According to r2SCAN, ZnMnS2 in No. 122 has a volumetric mass density of 3.74 g/cm³, an E_hull (compound itself excluded from the hull) of 10 meV per atom and a cohesion energy of 3.69 eV/atom. At the r2SCAN level, Cs4IO6(IO3)2 in No. 166 shows a volumetric mass density of 4.73 g/cm³, a cohesion energy of 2.95 eV/atom and a density of states at the Fermi level of 0.40 per eV per atom.